cubic Al1 Ga3 Mn4 Nb4 Ni4 (P$\bar{4}$3m) by PET-OMat-S (machine-learned potential) → unit cell volume 216.2 Å³, number of formula units Z 1
orthorhombic B7 Ca1 Li1 Si1 (Pmc2$_1$) by r²SCAN → unit cell volume (20 atoms) 225.8 Å³
LaFe2C2 (Fmmm) by HSEsol → unit cell volume (Z = 4) 237.9 Å³
tetragonal Ge1 I4 (I$\bar{4}$2m) by r2SCAN+D3(BJ) → unit cell volume (Z = 2) 439.4 Å³
cubic Mn-Al compound MnAl (Pm$\bar{3}$m) by GGA-PBEsol → unit cell volume 24.75 Å³, number of formula units Z 1
cubic NbIrSi (niobium iridium silicide) (F$\bar{4}$3m) by GGA-PBE → unit cell volume (Z = 4) 210.0 Å³
tetragonal O2 Si1 (I4$_1$/amd) by r²SCAN → unit cell volume 102.5 Å³, number of atoms in the cell 12
monoclinic Ga2 H4 Mn1 O10 Rb3 (P2) by r²SCAN → unit cell volume 308.4 Å³, number of atoms in the cell 20
orthorhombic MgCo$_2$Ti$_9$I$_6$ (magnesium cobalt titanium iodide) (Pmm2) by r²SCAN → unit cell volume 491.4 Å³, number of formula units Z 1, volume per atom 27.30 Å³
monoclinic Ge2 Pb1 Si1 (Cm) by GGA-PBE → unit cell volume 432.4 Å³, number of formula units Z 4, volume per atom 27.02 Å³
monoclinic ZrI$_4$ (zirconium iodide) (P2/c) by SevenNet-l3i5+D3(BJ) (machine-learned potential) → unit cell volume 389.0 Å³, number of formula units Z 2
orthorhombic KLaTi$_2$O$_6$ (potassium lanthanum titanium oxide) (Amm2) by revPBE → unit cell volume (20 atoms) 253.1 Å³
monoclinic Mo-Ru compound MoRu$_2$ (C2/m) by r²SCAN → unit cell volume (Z = 4) 170.4 Å³
tetragonal Ga2 In1 P1 Sb2 (I$\bar{4}$m2) by GGA-PBEsol → unit cell volume 328.3 Å³, number of atoms in the cell 12, volume per atom 27.36 Å³
tetragonal Sr-Ca-Zn compound Sr$_3$CaZn$_2$ (P4/mmm) by GGA-PBEsol → unit cell volume 202.5 Å³, number of formula units Z 1
orthorhombic BaMo$_2$O$_4$ (barium molybdenum oxide) (Imma) by BEEF-vdW → unit cell volume (Z = 4) 413.1 Å³
tetragonal LiInO$_2$ (lithium indium oxide) (I4$_1$/amd) by r²SCAN → unit cell volume 174.4 Å³, number of atoms in the cell 16
RbNb2O5 (Cmmm) by SevenNet-0 (machine-learned potential) → unit cell volume 214.2 Å³, number of atoms in the cell 16
rhombohedral PaTe (protactinium telluride) (R$\bar{3}$m) by r²SCAN → unit cell volume (hexagonal axes, 6 atoms) 180.5 Å³, volume per atom 30.09 Å³
cubic AuSnSb (gold tin antimonide) (F$\bar{4}$3m) by HSE → unit cell volume (12 atoms) 312.1 Å³
orthorhombic AlSb (aluminum antimonide) (Cmcm) by DFT-LDA → unit cell volume (8 atoms) 182.4 Å³
orthorhombic Li$_2$CrO$_4$ (lithium chromium oxide) (Fddd) by GGA-PBE → unit cell volume 805.3 Å³, number of formula units Z 8
monoclinic GaAl$_3$As$_4$ (gallium aluminum arsenide) (Cm) by r²SCAN → unit cell volume 365.8 Å³, number of formula units Z 2
orthorhombic HfSnO$_4$ (hafnium tin oxide) (Cmmm) by PET-OMat-S (machine-learned potential) → unit cell volume (Z = 2) 152.2 Å³